Formula	Symmetry	Functional	Remark	Bulk over shear modulus	Longitudinal sound speed [km/s]	Transverse sound speed [km/s]	Mean sound speed [km/s]	Debye temperature [K]	Minimum lattice thermal conductivity [W/(m K)]
tetragonal ZnMgGeO₄	P4₁22	r2SCAN meta-GGA	-	2.04	7.51	4.09	4.56	625	1.9
triclinic Nd(NH₂SO₃)₃·2H₂O	P1̄	r²SCAN+rVV10	-	1.76	4.30	2.45	2.72	376	1.1
orthorhombic sodium tellurate	Pbcn	r2SCAN meta-GGA	-	2.08	5.24	2.83	3.16	401	1.1
orthorhombic Sc-Ru-Ag compound Sc₈Ru₂Ag	Imm2	r2SCAN meta-GGA	metallic, and in good metals electrons carry most of the heat	3.33	4.89	2.26	2.55	276	0.69
tetragonal copper indium oxide (Cu₂InO₄)	I4₁/a	r2SCAN meta-GGA	-	2.54	6.16	3.13	3.51	480	1.5
defect chalcopyrite cadmium aluminum selenide	-	r²SCAN+rVV10	-	1.91	3.94	2.18	2.43	246	0.53
Zr3RhZn2	P4/mmm	r2SCAN meta-GGA	metallic, and in good metals electrons carry most of the heat	3.39	4.85	2.23	2.51	285	0.75
CaMn(SeO4)2	I-4m2	r²SCAN+U	-	2.42	5.61	2.90	3.24	410	1.1